At the DFT-PBEsol level, a neutral Co-on-Ni antisite in tetragonal Co2NiAl (space group #123) (32-atom cell) shows an average outward breathing displacement of the defect's nearest neighbours of 0.000 Å and a greatest distance moved by any host atom of 0.011 Å. At the r2SCAN+rVV10 level, a cubic Rb2SbBr6(110) slab (space group #225) (terminated by a half layer of Br over Rb2SbBr2) shows a surface energy γ of 0.18 J/m². At the RPBE level, beta-PdH shows a formation energy per atom of 0.02 eV per atom. At the DFT-r2SCAN level, CuNb glass (atomic ratio Cu:Nb = 72:28) (remark: a learned potential made the glass; the alloy has partly unmixed) shows a constant-volume specific heat (harmonic approximation, 100 K) of 0.224 J/(g K), a constant-volume specific heat (harmonic approximation, 150 K) of 0.280 J/(g K), a constant-volume specific heat (harmonic approximation, 200 K) of 0.307 J/(g K), a constant-volume specific heat (harmonic approximation, 250 K) of 0.320 J/(g K), a constant-volume specific heat (harmonic approximation, 300 K) of 0.328 J/(g K) and a constant-volume specific heat (harmonic approximation, 400 K) of 0.336 J/(g K). At the DFT-r2SCAN level, tetragonal La5InS8 (space group #82) shows a vibrational Helmholtz energy A_vib at 50 K of 28 meV/atom, a vibrational Helmholtz energy A_vib at 100 K of 24 meV/atom, a vibrational Helmholtz energy A_vib at 200 K of 3 meV/atom, a vibrational Helmholtz energy A_vib at 298 K of -29 meV/atom, a vibrational Helmholtz energy A_vib at 600 K of -170 meV/atom and a vibrational Helmholtz energy A_vib at 1000 K of -417 meV/atom. At the DFT-r2SCAN level, S_Si at the C54-TiSi2(111)/Si(001) interface (1.12×10¹⁴ per cm²) (remark: a lone dopant may differ; an idealized interface; this method failed its lab check) shows a difference in dopant formation energy, interface minus bulk C54-TiSi2 of -0.61 eV and a ΔSBH for electrons (doped − undoped) of 0.01 eV. At the DFT-r2SCAN level, tetragonal Rh4Pd5Si4 (space group #87) shows an average Bader charge of Rh of -0.56 e, an average Bader charge of Pd of -0.29 e and an average Bader charge of Si of 0.92 e. According to DFT-HSE06, the neutral Ge vacancy (site 1 of 7) in orthorhombic SnGe13 (space group #44) (28-atom cell) has a near-Fermi-level density of states (DOS, window half-width ≈ 0.4 eV) of 0.117 states/eV per atom. According to r2SCAN+rVV10, monoclinic Ba6N3Br2Cl (space group #12) has an E_above_hull of 3 meV/atom, an atomisation energy per atom of 4.22 eV per atom and a ρ of 5.19 g/cm^3. According to DFT-PBEsol, orthorhombic BaLaAuTe3 (space group #63) has an electron band mass of 0.52 m_0. According to r2SCAN with HSE06's shift, Zr–Ta–Lu–O glass (16.7 at.% Zr, 12.6 at.% Ta, 2.2 at.% Lu and 68.4 at.% O) (remark: a learned potential made the glass) has a theoretical optical gap E_opt from Tauc extrapolation of 4.80 eV and a refractive index at a wavelength of 633 nm of 2.163. According to r2SCAN+rVV10, the chalcopyrite AgInTe2(110)/tetragonal InGaSb2(100) [zincblende (110)] interface (remark: not checked against measurements) has a valence band offset ΔE_v (positive if lower in InGaSb2) of -0.43 eV and a conduction band offset ΔE_c (positive if lower in InGaSb2) of 0.10 eV. At the DFT-r2SCAN level, a film of PtZn on a-ZrO2 (remark: a learned potential made the glass) shows a vacuum work function of the separated metal slab of 4.360 eV and a work of separation W_sep without relaxation of 1.430 J/m². According to DFT-HSE06, monoclinic HfPdGe (space group #11) has a theoretical energy gap of 0.00 eV. At the r2SCAN+rVV10 level, GaGeS (space group C2/m) shows a mean atomic volume of 22.1 Å3/atom. At the DFT-r2SCAN level, the (110) surface of GdHfRh2 (space group Fm-3m) shows a surface energy γ of 1.17 J/m². At the DFT-r2SCAN level, orthorhombic NiPaU2S5 (space group #36) shows a N(E_F) of 0.28 per eV per atom. At the r2SCAN+rVV10 shifted to the HSE06 gap level, CsMgSb (space group P4/nmm) shows a refractive index n (λ → ∞) of 2.70, a high-frequency dielectric constant of 7.31, a RI at 589 nm of 3.21, a birefringence in the long-wavelength limit of 0.108, a birefringence at a wavelength of 589 nm of 0.274 and a photon energy hν at the 1 per micron onset of direct absorption of 1.97 eV. According to DFT-r2SCAN, rhombohedral InGaPSb (space group #160) (+3.6% uniaxial strain along [0001], other dimensions held) has a near-Fermi-level density of states (DOS, window half-width ≈ 0.2 eV) of 0.070 states/eV per atom, an E_strain of 12.54 meV/atom and a stress along the uniaxial loading direction (positive for tension) of 3.928 GPa. At the DFT-r2SCAN level, rhombohedral MnTiS3 (space group #148) shows an abs(C_Q) for Ti of 1.50 MHz, a highest nuclear quadrupole resonance frequency of titanium of 0.322 MHz, a principal EFG component V_zz at the S site of -3.46 ×10²¹ V/m², a (V_xx − V_yy)/V_zz at the S site of 0.31, an abs(C_Q) for S of 5.80 MHz and a highest nuclear quadrupole resonance frequency of sulfur of 2.95 MHz. According to SOGGA11, C-site S in Nb2AlC MAX phase (1 in 8) has a near-Fermi-level density of states (DOS, window half-width ≈ 0.4 eV) of 0.417 states/eV per atom. According to r2SCAN+U, monoclinic Sr2FeAl3O8 (space group #4) has an rms displacement u_rms of Sr along [100] at T = 298 K of 0.095 Å, a b-axis RMS displacement of Sr at 298 K of 0.096 Å, an rms thermal displacement of Sr atoms parallel to c at 298 K of 0.091 Å, an rms displacement u_rms of Fe along [100] at T = 298 K of 0.070 Å, a b-axis RMS displacement of Fe at 298 K of 0.078 Å and an rms thermal displacement of Fe atoms parallel to c at 298 K of 0.085 Å. At the DFT-r2SCAN level, a tetragonal BaAu2GaSi(100) slab (space group #129) (4.5 Å film) (remark: doubtful) shows a near-Fermi-level density of states (DOS, window half-width ≈ 0.2 eV) of 0.396 states/eV per atom. At the DFT-HSE06 level, rhombohedral BiMg2MnO6 (space group #146) shows a high-frequency dielectric constant of 6.72, a refr. index of 2.59, a double refraction of 0.065, an optical reflectivity at photon energies below E_g of 0.196 and an electronic contribution to the polarizability of 17.3 Å³ per formula unit.